Ga2S3 (digallium trisulfide) (Cmc2_1, No. 36); r²SCAN+rVV10; net moment per formula unit: 0.00 μB
(NF3)2·HF (C2, No. 5); r²SCAN+rVV10; net moment per formula unit: 0.00 μB
SnSe2 (stannic selenide) (I-42d, No. 122); r²SCAN+rVV10; net moment per formula unit: 0.00 μB
SrTa2F12 (P2/m, No. 10); r²SCAN+rVV10; net moment per formula unit: 0.00 μB
Rb3YPu2S6 (C2/m); r²SCAN+rVV10; net moment per formula unit: 0.00 μB
Cs2TiH6 (R32, No. 155); r2SCAN; net moment per formula unit: 0.00 μB
Au2As2P (C2/m, No. 12); r2SCAN; net moment per formula unit: 0.00 μB
Li4Ni3Ti3Nb2O16 (Cm, No. 8); r²SCAN+U; net moment per formula unit: 0.00 μB
Fe4Pt5Au (P4/mmm, No. 123); r2SCAN; net moment per formula unit: 14.62 μB
PbTiO3 (lead titanium oxide) (P4mm, No. 99); LDA; net moment per formula unit: 0.00 μB
Li2MgGeTe4 (I-4, No. 82); r2SCAN; net moment per formula unit: 0.00 μB
TlInCr4O9 (C2/m, No. 12); r2SCAN (remark: another spin order may be lower); net moment per formula unit: 10.99 μB